Computed values

MnSnTe₄Tl₂ (I4̄2m, tetragonal) / DFT-HSE06 / ΔH_f: -0.43 eV atom⁻¹
Gd₃Ni (Pnma, orthorhombic) / DFT-r2SCAN / ΔH_f: -0.16 eV atom⁻¹
CeCl₉Cs₃Cu₂ (P3̄m1, trigonal) / r²SCAN+rVV10 / ΔH_f: -1.95 eV atom⁻¹
Al₃Cu₂FeSc₂Zr (Amm2, orthorhombic) / DFT-r2SCAN / ΔH_f: -0.39 eV atom⁻¹
CdHg2Zn2Se5 (R3m) / DFT-PBEsol / ΔH_f: -0.44 eV atom⁻¹
Ti2WPd3Ge3 (Amm2) / DFT-HSE06 / ΔH_f: -0.51 eV atom⁻¹
Cu₃Sc₂Si (P6₃/mmc, hexagonal) / DFT-r2SCAN / ΔH_f: -0.46 eV atom⁻¹
In₃Rh (Cmcm, orthorhombic) / DFT-r2SCAN / ΔH_f: -0.35 eV atom⁻¹
rock salt CTa (Fm3̄m, cubic) / DFT-r2SCAN / ΔH_f: -0.67 eV atom⁻¹ [measured: formation enthalpy = -146.5 kJ/mol, or -0.7592 eV/atom (298 K)]
Ti5Cu3Al2 (P3m1) / DFT (LDA) (remark: doubtful: it includes the strain energy of another functional's geometry) / ΔH_f: -0.01 eV atom⁻¹
Cu₂Ge₂RhSi₂Ti₂ (P4/nmm, tetragonal), NSP calculation / DFT-r2SCAN / ΔH_f: -0.41 eV atom⁻¹
HgO₁₂Pu₃Tl₂ (P1̄, triclinic) / r²SCAN+U / ΔH_f: -1.91 eV atom⁻¹